Crystal & Space group & Functional & Remark & Result \\
\hline
tetragonal SrCoCu2O4 & #123 & r²SCAN & doubtful & average volume per atom 13.3 A^3/atom \\
trigonal Ba3Ce2PuO9 & #164 & r²SCAN & - & ΔEf -3.35 eV atom⁻¹ \\